Calculated properties

r2SCAN gives CaZn3O4 in Amm2 (remark: signs depend on the cell's orientation) a second-harmonic coefficient (d32) of -5.41 pm/V, a second-harmonic coefficient (d31) of 2.47 pm/V and a second-harmonic coefficient (d33) of 1.98 pm/V. r2SCAN predicts that AsCaSeY in R3m, no. 160 (remark: signs depend on the cell's orientation) has a second-harmonic coefficient (d22) of 23.9 pm/V, a second-harmonic coefficient (d31) of -8.51 pm/V and a second-harmonic coefficient (d33) of 1.27 pm/V. r2SCAN predicts that CH3LiO3 in Pna21, no. 33 (remark: signs depend on the cell's orientation) has a second-harmonic coefficient (d33) of -0.96 pm/V, a second-harmonic coefficient (d31) of 0.67 pm/V and a second-harmonic coefficient (d32) of 0.30 pm/V. r2SCAN predicts that Cu2GeS4Sr in P3221, no. 154 (remark: signs depend on the cell's orientation) has a second-harmonic coefficient (d11) of -3.04 pm/V. r2SCAN predicts that BiInSe3 in R3m, no. 160 (remark: signs depend on the cell's orientation) has a second-harmonic coefficient (d33) of 60.6 pm/V, a second-harmonic coefficient (d22) of 35.8 pm/V and a second-harmonic coefficient (d31) of 22.3 pm/V. r2SCAN predicts that FO2V in Cc, no. 9 (remark: signs depend on the cell's orientation) has a second-harmonic coefficient (d33) of -47.2 pm/V, a second-harmonic coefficient (d11) of -13.5 pm/V, a second-harmonic coefficient (d32) of -11.2 pm/V, a second-harmonic coefficient (d13) of 10.3 pm/V, a second-harmonic coefficient (d31) of -10.0 pm/V and a second-harmonic coefficient (d12) of -6.07 pm/V. r2SCAN gives InP (remark: signs depend on the cell's orientation) a second-harmonic coefficient (d14) of 73.6 pm/V. r2SCAN gives delta-NOTa (remark: signs depend on the cell's orientation) a second-harmonic coefficient (d31) of 27.8 pm/V and a second-harmonic coefficient (d33) of -13.7 pm/V.